Computed values

SevenNet-l3i5 (machine-learned potential) run on Hf2TiC3(010) slab (Immm), 9.0 Å thick layer finished: surface energy = 1.89 J/m^2
PBE run on MoPt2-type VPt2(110) slab (Immm) finished: surface energy = 1.95 J/m^2
PBEsol run on GeSiCSn(11-20) slab (R3m), 5.6 Å thick layer finished: surface energy = 1.23 J/m^2
rigid-ion Morse (force field) run on ordered Sn0.5Ge0.5O2(001) slab (P-42_1m), 6.1 Å thick layer finished: surface energy = 1.76 J/m^2
PBEsol run on NiPt(10-10) slab (R-3m), 5.4 Å thick layer (remark: doubtful: it includes the strain energy of another functional's geometry) finished: surface energy = 2.56 J/m^2
r2SCAN run on Ti2SnN(0001) slab (P6_3/mmc), terminated at a different atomic plane finished: surface energy = 1.79 J/m^2
r2SCAN run on ScMgAl(111) slab (Cmmm) finished: surface energy = 1.23 J/m^2
r2SCAN run on PrPd5Al2(114) slab (I4/mmm) finished: surface energy = 1.44 J/m^2
PBEsol run on PdNi(10-10) slab (P-3m1), 4.6 Å thick layer finished: surface energy = 1.77 J/m^2
LDA run on Zr2AlC MAX phase(11-20) slab (P6_3/mmc), 8.2 Å thick layer finished: surface energy = 2.25 J/m^2
MACE-MPA-0 (machine-learned potential) run on Mg4Sb2O(001) slab (I4/mmm), 14.4 Å thick layer finished: surface energy = 0.39 J/m^2
r2SCAN+rVV10 run on KLaPt4(100) slab (F-43m) finished: surface energy = 1.27 J/m^2